First-principles data

Task: estimate the r²SCAN result for Pt9ScZr2 [P4/mmm, tetragonal].
Answer: E_hull 0.0 meV per atom, crystal binding energy relative to isolated atoms 6.68 eV/atom, DOS(E_F) 0.30 per eV per atom, bare linear specific-heat coefficient γ_b 8.5 mJ/(mol K²), mass per unit volume 17.06 g cm⁻³ and SOC-corrected formation energy -1.099 eV/atom

Task: estimate the r²SCAN result for CuNi3 [Imm2, orthorhombic].
Answer: E_hull 59 meV per atom, crystal binding energy relative to isolated atoms 4.40 eV/atom, DOS(E_F) 0.81 per eV per atom, bare linear specific-heat coefficient γ_b 7.60 mJ/(mol K²) and mass per unit volume 9.27 g cm⁻³

Task: estimate the r²SCAN result for CPSc4Se2 [P2/m, monoclinic].
Answer: E_hull 34 meV per atom, crystal binding energy relative to isolated atoms 5.61 eV/atom, DOS(E_F) 0.27 per eV per atom, bare linear specific-heat coefficient γ_b 5.04 mJ/(mol K²) and mass per unit volume 4.39 g cm⁻³

Task: estimate the r²SCAN result for Ag3Ga3In [P6_3/mmc, hexagonal].
Answer: E_hull 114 meV per atom, crystal binding energy relative to isolated atoms 2.71 eV/atom, DOS(E_F) 0.39 per eV per atom, bare linear specific-heat coefficient γ_b 6.44 mJ/(mol K²) and mass per unit volume 7.83 g cm⁻³

Q: What does r²SCAN give for B2Gd2N2NiRh [P-4m2, tetragonal]?
A: The E_hull is 0.0 meV per atom, the crystal binding energy relative to isolated atoms is 6.23 eV/atom, the DOS(E_F) is 0.32 per eV per atom, the bare linear specific-heat coefficient γ_b is 6.08 mJ/(mol K²) and the mass per unit volume is 8.93 g cm⁻³.

Q: What does r²SCAN give for Pd8SiV2 [Immm, orthorhombic]?
A: The E_hull is 59 meV per atom, the crystal binding energy relative to isolated atoms is 4.60 eV/atom, the DOS(E_F) is 0.65 per eV per atom, the bare linear specific-heat coefficient γ_b is 16.9 mJ/(mol K²) and the mass per unit volume is 10.01 g cm⁻³.

Task: estimate the r²SCAN result for AuTi3Zn2 [P4/mmm, tetragonal].
Answer: E_hull 41 meV per atom, crystal binding energy relative to isolated atoms 3.72 eV/atom, DOS(E_F) 0.52 per eV per atom, bare linear specific-heat coefficient γ_b 7.38 mJ/(mol K²), mass per unit volume 8.20 g cm⁻³ and SOC-corrected formation energy -0.326 eV/atom

Q: What does r²SCAN give for Bi2CaO8Te [Cmmm, orthorhombic]?
A: The E_hull is 109 meV per atom, the crystal binding energy relative to isolated atoms is 4.08 eV/atom, the DOS(E_F) is 0.13 per eV per atom, the bare linear specific-heat coefficient γ_b is 3.7 mJ/(mol K²), the mass per unit volume is 6.94 g cm⁻³ and the SOC-corrected formation energy is -1.357 eV/atom.

Task: estimate the r²SCAN result for LaPtZn [P-6m2, hexagonal].
Answer: E_hull 33 meV per atom, crystal binding energy relative to isolated atoms 4.63 eV/atom, DOS(E_F) 0.61 per eV per atom, bare linear specific-heat coefficient γ_b 4.35 mJ/(mol K²), mass per unit volume 9.85 g cm⁻³ and SOC-corrected formation energy -0.920 eV/atom

Q: What does r²SCAN give for AlCu4Hf2Zn [P-3m1, trigonal]?
A: The E_hull is 14 meV per atom, the crystal binding energy relative to isolated atoms is 4.46 eV/atom, the DOS(E_F) is 0.35 per eV per atom, the bare linear specific-heat coefficient γ_b is 6.56 mJ/(mol K²), the mass per unit volume is 9.82 g cm⁻³ and the SOC-corrected formation energy is -0.286 eV/atom.

Q: What does r²SCAN give for CuLa2RuZn [P2_1/m, monoclinic]?
A: The E_hull is 93 meV per atom, the crystal binding energy relative to isolated atoms is 4.15 eV/atom, the DOS(E_F) is 0.66 per eV per atom, the bare linear specific-heat coefficient γ_b is 7.85 mJ/(mol K²) and the mass per unit volume is 7.43 g cm⁻³.

Q: What does r²SCAN give for Ni2RhSc6 [Immm, orthorhombic]?
A: The E_hull is 10 meV per atom, the crystal binding energy relative to isolated atoms is 4.78 eV/atom, the DOS(E_F) is 0.85 per eV per atom, the bare linear specific-heat coefficient γ_b is 18.09 mJ/(mol K²) and the mass per unit volume is 4.79 g cm⁻³.